r2SCAN+rVV10 run on amorphous SiNH (atomic ratio Si:N:H = 83:10:7, ρ = 2.191 g/cm³) (remark: a learned potential made the glass) finished: pressure (p) = -2.9 GPa
r2SCAN+rVV10 run on a-SiC:H (32 at.% Si, 63 at.% C and 5 at.% H, density 2.841 g/cm³) (remark: a learned potential made the glass) finished: pressure (p) = 0.8 GPa